Simulation summary

With r2SCAN+rVV10, we obtain for Rb3CePa2Te6 (No. 12) a saturation magnetisation μ_0M_s of 0.13 T and a spin polarization at EF of 97 %. With DFT-r2SCAN, we obtain for MnAg3Au4 (No. 139) a saturation magnetisation μ_0M_s of 0.38 T and a spin polarization at EF of -6 %. With DFT-r2SCAN, we obtain for V2IrAl (No. 216) a saturation magnetisation μ_0M_s of 0.42 T and a spin polarization at EF of -94 %. With r2SCAN+U, we obtain for Ba2ScMoO6 (No. 136) a saturation magnetisation μ_0M_s of 0.085 T. Calculations on Zr2TiV (No. 225) with DFT-r2SCAN yield a saturation magnetisation μ_0M_s of 0.048 T and a spin polarization at EF of -39 %. Calculations on RaCe2Te3 (P-3m1) with r2SCAN+rVV10 yield a saturation magnetisation μ_0M_s of 0.14 T and a spin polarization at EF of 55 %. Calculations on FePt2 (No. 71) with DFT-r2SCAN yield a saturation magnetisation μ_0M_s of 1.04 T and a spin polarization at EF of -22 %. Calculations on RbGaPaCl6 (No. 163) with r2SCAN+rVV10 yield a saturation magnetisation μ_0M_s of 0.040 T. With DFT-r2SCAN, we obtain for EuAmV2O8 (No. 119) a saturation magnetisation μ_0M_s of 0.83 T and a spin polarization at EF of 100 %. With DFT-r2SCAN, we obtain for Tl2CrUS4 (P2/m) a saturation magnetisation μ_0M_s of 0.36 T and a spin polarization at EF of 99 %. Calculations on CrMn2Rh (No. 123) with DFT-r2SCAN yield a saturation magnetisation μ_0M_s of 0.97 T and a spin polarization at EF of 37 %. Calculations on ScTiCu (No. 129) with DFT-r2SCAN yield a saturation magnetisation μ_0M_s of 0.063 T and a spin polarization at EF of 7 %. Calculations on Mn4Ni15Al (No. 123) with DFT-r2SCAN yield a saturation magnetisation μ_0M_s of 1.20 T and a spin polarization at EF of -35 %. Calculations on Y5Ir2In (I4/mcm) with DFT-r2SCAN yield a saturation magnetisation μ_0M_s of 0.027 T and a spin polarization at EF of 11 %. Calculations on Cs2NaCrAs2 (Ibam) with r2SCAN+rVV10 yield a saturation magnetisation μ_0M_s of 0.19 T and a spin polarization at EF of 100 %. Calculations on VNi3Rh (No. 8) with DFT-r2SCAN yield a saturation magnetisation μ_0M_s of 0.33 T and a spin polarization at EF of -46 %. With r2SCAN+rVV10, we obtain for K2UTe2Se (No. 12) a saturation magnetisation μ_0M_s of 0.11 T and a spin polarization at EF of 100 %. Calculations on CrW2O6 (No. 143) with r2SCAN+U yield a saturation magnetisation μ_0M_s of 0.71 T. Calculations on La5Si2Te (No. 140) with DFT-r2SCAN yield a saturation magnetisation μ_0M_s of 0.13 T and a spin polarization at EF of 3 %. With DFT-r2SCAN, we obtain for RbPt4O8 (No. 166) a saturation magnetisation μ_0M_s of 0.051 T and a spin polarization at EF of 100 %. With DFT-r2SCAN, we obtain for EuB8O11(OH)4 (No. 4) a saturation magnetisation μ_0M_s of 0.28 T. With r2SCAN+U, we obtain for Li4FeW3O12 (No. 3) a saturation magnetisation μ_0M_s of 0.21 T. With DFT-r2SCAN, we obtain for Cs2IrTe3O12 (C2/m) a saturation magnetisation μ_0M_s of 0.044 T. Calculations on CsTl2MoCl6 (No. 14) with r2SCAN+U+rVV10 yield a saturation magnetisation μ_0M_s of 0.11 T.